First-principles data

formula; space group; system; functional; K_0 [GPa]; expt.
ZnPd9Zr2; P4/mmm, tetragonal; -; DFT-r2SCAN; 176; -
Rh3FeMn2; P4/mmm, tetragonal; -; DFT-r2SCAN; 192; -
InSiS3; I4/m, tetragonal; -; r2SCAN+rVV10; 19; -
Cu3Y4O4S4; I-42m, tetragonal; -; DFT-r2SCAN; 90; -
SrMgPd2Si2; P-3m1; -; DFT-r2SCAN; 82; -
Hf6C5O; C2/m, monoclinic; -; DFT-r2SCAN; 242; -
indium monotelluride; Fm-3m, cubic; at 1.5 GPa; DFT-r2SCAN; 53; InTe (6-coordinate, Fm-3m) at ambient pressure: bulk modulus 69.7 GPa
chromium(II,III) fluoride; C2/c, monoclinic; -; r2SCAN+U; 48; -
Ga2Cu2Sr; P4/nmm, tetragonal; -; DFT-r2SCAN; 70; -
vanadium diarsenide; C2/m, monoclinic; -; DFT-r2SCAN; 130; -
Rh2W; I4/mmm, tetragonal; -; HSE12s; 302; -
Sb2SeS2; C2/m; -; r2SCAN+rVV10; 21; -
AlNiCuMg; F-43m, cubic; -; DFT-HSE06; 111; -
Y2P4O13; C2221; -; DFT-r2SCAN; 76; -
pseudo-hollandite Cr5TlSe8; -; -; DFT-r2SCAN; 53; -
CoFe2Mn2; Fmmm, orthorhombic; -; MEAM (force field); 166; -